DFT results

When GeSnC (I4_1md, #109) is calculated with DFT-PBEsol, the unit cell volume is 219.8 Å³, the number of atoms in the cell is 12 and the volume per atom is 18.32 Å³. We ran DFT-PBEsol on Hf2Ti2C3N (R-3m) and found that its volume of the conventional unit cell (hexagonal axes) is 262.2 Å³ and its number of atoms in the cell is 24. When CaLaPd (I4mm) is calculated with DFT-r2SCAN, the unit cell volume is 178.9 Å³ and the number of atoms in the cell is 6. When KLaSn2S6 (P4/mmm) is calculated with DFT-PBEsol, the volume of the unit cell (10 atoms) is 244.8 Å³ and the volume per atom is 24.48 Å³. When InGaAs2 (R-3m, #166) is calculated with PET-OMat-S (machine-learned potential), the cell volume V (hexagonal axes) is 259.0 Å³ and the number of formula units Z is 3. When KTlTeSe4 (Cm, #8) is calculated with DFT-r2SCAN, the conventional cell volume (Z = 2) is 427.3 Å³ and the volume per atom is 30.52 Å³. When KNa2BiBr6 (R3, #146) is calculated with DFT-r2SCAN, the volume of the conventional unit cell (hexagonal axes, Z = 3) is 1017 Å³. When Hg4Te3Se (P-43m, #215) is calculated with DFT-PBE, the volume of the unit cell is 281.8 Å³, the number of atoms in the cell is 8 and the volume per atom is 35.22 Å³. When LiScSe2 (R-3m, #166) is calculated with DFT-PBE, the unit cell volume (hexagonal axes, Z = 3) is 249.0 Å³. When Pb4Cd2TeSSe4 (C2, #5) is calculated with DFT-PBEsol, the cell volume V is 643.4 Å³ and the number of formula units Z is 2. When NaSr3BiSe2 (C2, #5) is calculated with DFT-r2SCAN, the unit cell volume (28 atoms) is 895.4 Å³. We ran DFT-PBE on antiperovskite Ca3BiN and found that its unit cell volume is 118.5 Å³, its number of atoms in the cell is 5 and its volume per atom is 23.70 Å³.